{"formula": "W₇Zr₂₄CrN₄₈", "sg": "Cm", "xc": "r2SCAN", "total spin moment [μB per formula unit]": 0.00}